Calculations on SnGeO4 in I4_1md, no. 109 with vdW-DF3-opt1 yield a unit cell volume of 261.8 Å³ and a number of formula units Z of 4. With r²SCAN, we obtain for strontium yttrium niobate in C2/m, no. 12 a unit cell volume (20 atoms) of 283.3 Å³. With r²SCAN, we obtain for Ti2Nb3Fe10Sn5 in Imm2, no. 44 a unit cell volume of 618.0 Å³ and a number of formula units Z of 2. Calculations on Sc2CrIr9 in P4/mmm, no. 123 with PET-OMat-S (machine-learned potential) yield a unit cell volume (Z = 1) of 178.0 Å³. Calculations on CsK2RbI2Br2 in I-4m2, no. 119 with vdW-DF yield a unit cell volume (16 atoms) of 744.6 Å³ and a volume per atom of 46.54 Å³. With r²SCAN, we obtain for SmAu4In2 in I4/mmm, no. 139 a unit cell volume of 287.3 Å³, a number of formula units Z of 2 and a volume per atom of 20.52 Å³. Calculations on fcc iridium with GFN1-xTB (tight binding) yield a unit cell volume of 60.91 Å³ and a number of atoms in the cell of 4. With HSE06, we obtain for iridium dinitride in P2_1/c, no. 14 a unit cell volume (12 atoms) of 108.8 Å³. Calculations on Al2PSb in I-42d, no. 122 with LDA yield a unit cell volume of 384.5 Å³ and a number of atoms in the cell of 16. Calculations on Mo2Ag2Cu in I4mm, no. 107 with HSE12s+SOC yield a unit cell volume (Z = 2) of 152.7 Å³ and a volume per atom of 15.27 Å³. Calculations on strontium titanium trioxide in P6_3/mmc, no. 194 with PBEsol yield a unit cell volume (30 atoms) of 365.2 Å³. Calculations on sulvanite-type Cu3NbTe4 with r²SCAN yield a unit cell volume of 212.0 Å³ and a number of atoms in the cell of 8.